According to PBEsol, cubic Pb4Te3Se [Pm-3m, no. 221] has a cell volume V of 257.8 Å³, a number of formula units Z of 1 and a volume per atom of 32.22 Å³.
According to HSE06, monoclinic GaAlBP3 [Cm, no. 8] has a cell volume V of 205.3 Å³ and a number of atoms in the cell of 12.
At the optB88-vdW level, monoclinic Ta2Nb2AsP3 [Cm, no. 8] shows a cell volume V of 265.6 Å³, a number of formula units Z of 2 and a volume per atom of 16.60 Å³.
According to EAM (force field), Heusler ZrCu2Al [Fm-3m, no. 225] has a cell volume V (16 atoms) of 243.7 Å³.
At the r²SCAN level, cubic Ni4AgSe8 [F-43m, no. 216] (remark: doubtful: the cells may be in different spin or electronic states, so their differences needn't come from the stated change) shows a cell volume V (52 atoms) of 1052 Å³ and a volume per atom of 20.24 Å³.
At the r²SCAN level, orthorhombic LuCo2InO6 [Pmc21, no. 26] shows a cell volume V of 197.8 Å³, a number of atoms in the cell of 20 and a volume per atom of 9.890 Å³.
According to PET-OMat-S (machine-learned potential), triclinic Ga6AlInP6As2 [P1, no. 1] has a cell volume V of 355.4 Å³ and a number of atoms in the cell of 16.
At the PBEsol level, W3MoGeSi7 [I4mm] shows a cell volume V of 324.8 Å³, a number of formula units Z of 2 and a volume per atom of 13.53 Å³.
At the MACE-MPA-0 (machine-learned potential) level, rock-salt BN shows a cell volume V of 42.46 Å³, a number of atoms in the cell of 8 and a volume per atom of 5.308 Å³.
At the r²SCAN level, BaZrNbSe5 [C2/m] shows a cell volume V (32 atoms) of 871.4 Å³.
At the r²SCAN level, orthorhombic PbY2S4 [Cmcm, no. 63] shows a cell volume V of 697.5 Å³ and a number of atoms in the cell of 28.
At the HSE06+D3 level, rhombohedral BiTi6S13Cl [R3, no. 146] shows a cell volume V (hexagonal axes) of 1344 Å³ and a number of formula units Z of 3.
According to PBE, tetragonal Fe2Co2Au3 [I4mm, no. 107] has a cell volume V (Z = 2) of 201.3 Å³.
At the r²SCAN level, orthorhombic UAu4Ge2 [Cmmm, no. 65] shows a cell volume V (Z = 2) of 272.3 Å³.
At the PBEsol level, Ba2BiSbO6 [C2/m] shows a cell volume V (20 atoms) of 311.1 Å³.
At the r²SCAN level, orthorhombic Mg6Sn2Ge [Immm, no. 71] shows a cell volume V of 437.6 Å³, a number of formula units Z of 2 and a volume per atom of 24.31 Å³.
At the HSE06 level, orthorhombic SrAlAsTe [Pca21, no. 29] shows a cell volume V of 509.1 Å³ and a number of atoms in the cell of 16.
According to r2SCANh, triclinic Ag4MnIr3(SO4)8 [P-1, no. 2] has a cell volume V (Z = 1) of 604.8 Å³ and a volume per atom of 12.60 Å³.
At the r²SCAN level, monoclinic Ba2Pd6PtSi [C2/m, no. 12] shows a cell volume V of 428.0 Å³ and a number of atoms in the cell of 20.
According to HSEsol, LaPtGe2 [Cmcm] has a cell volume V (16 atoms) of 327.8 Å³.
According to PBE, double perovskite Ba2YbTaO6 has a cell volume V of 607.6 Å³ and a number of formula units Z of 4.
At the LDA level, rock-salt YN [Fm-3m, no. 225] shows a cell volume V (8 atoms) of 111.7 Å³.
At the PBEsol level, orthorhombic Ag2POF5 [Imm2, no. 44] (remark: doubtful) shows a cell volume V of 289.1 Å³ and a number of formula units Z of 2.
At the r2SCANh level, monoclinic Li2SnS3 [C2/c, no. 15] shows a cell volume V of 870.7 Å³, a number of atoms in the cell of 48 and a volume per atom of 18.14 Å³.
At the r²SCAN level, rhombohedral In5N2As2Sb [R3m, no. 160] shows a cell volume V (hexagonal axes) of 717.1 Å³ and a number of atoms in the cell of 30.
According to HSE06, Al4BNPAs3 [Cm] has a cell volume V (20 atoms) of 358.0 Å³ and a volume per atom of 17.90 Å³.
At the PBE+D3(BJ) level, monoclinic Mg2ZnCl6 [C2/m, no. 12] shows a cell volume V (18 atoms) of 392.0 Å³.
According to r2SCAN+SOC, monoclinic Cd4MgZnSe5Te [Cm, no. 8] has a cell volume V (Z = 2) of 682.0 Å³.
At the r2SCAN+rVV10 level, tetragonal Na4CP2O7·2H2O [P-4, no. 81] shows a cell volume V of 445.2 Å³ and a number of formula units Z of 2.
According to PBEsol, orthorhombic TaTiPd4Zn2 [Cmmm, no. 65] (remark: doubtful: it relaxed to a cell whose proportions differ from the given one's by over 8%) has a cell volume V (Z = 2) of 232.8 Å³.
At the PET-OMat-S (machine-learned potential) level, tetragonal HfTiMnRu [P4mm, no. 99] shows a cell volume V of 60.75 Å³, a number of formula units Z of 1 and a volume per atom of 15.19 Å³.
According to PET-OMat-S (machine-learned potential), monoclinic KRhSe2 [C2/m, no. 12] has a cell volume V (8 atoms) of 189.6 Å³.